Simulation summary

crystal; space group; theory; remark; result
Sc2IrSi2; C2/m, No. 12; DFT (r2SCAN); -; "DOS at the Fermi level (SOC included) 0.53 per eV per atom; SOC-corrected cohesive energy 5.79 eV atom⁻¹"
Au(110) with a ferroelectric orthorhombic HfO2(110) overlayer; -; r2SCAN+rVV10; this method missed its lab check; out-of-plane electronic dielectric constant of the film 4.78